DFT results

formula; symmetry; case; functional; remark; result
BiPt5Se3; Pc; -; r²SCAN; -; atomic volume 19.8 A^3/atom
CuTi2Te4; C2/m; -; HSE; -; E_f -0.65 eV per atom
Ag10Ge4O13; P-1; -; r²SCAN; -; E_f -0.88 eV per atom
BiCdSe2I; C2/m; at 300 K; r2SCAN+rVV10; -; "percentage ratio of third-order to harmonic forces under classical thermal sampling 21; percentage share of four-phonon interactions in the scattering of heat-conducting phonons 12; percentage contribution of tunneling to thermal conductivity 25"
ordered KAl0.5Ga0.5S2; C2; same cell size and shape as Rb2AlGaS4; LDA; doubtful: this method may have relaxed the cell to another structure than the given one; hole effective mass mh* harmonically averaged over directions 1.657 m_0
Li2MgGa; Fm-3m; -; LDA; -; atomic volume 15.3 A^3/atom
WMo2; I4/mmm; -; r²SCAN; -; electronic density of states N(EF) with SO coupling 0.49 per eV per atom
SrSm2Al2O7; I4/mmm; -; r²SCAN; -; "root-mean-square displacement of strontium along the c axis at 298 K 0.073 angstrom; u_rms,⊥c(Sr, 298 K) 0.068 angstrom; root-mean-square displacement of samarium along the c axis at 298 K 0.052 angstrom; u_rms,⊥c(Sm, 298 K) 0.066 angstrom; root-mean-square displacement of aluminum along the c axis at 298 K 0.070 angstrom; u_rms,⊥c(Al, 298 K) 0.053 angstrom"
SrCaAgBi; F-43m; -; B3PW91; doubtful; calculated Eg (direct) 0.624 eV
Sc3PdN; Pm-3m; -; r²SCAN; -; "R(450 nm) 39 %; R(550 nm) 40 %; R(633 nm) 39 %; R(650 nm) 37 %"
CdBrCl2; P-1; -; r2SCAN+rVV10; -; calculated band gap 1.65 eV
Ti5Sn2O12; P21/m; -; r2SCAN+U+rVV10; -; K0 30 GPa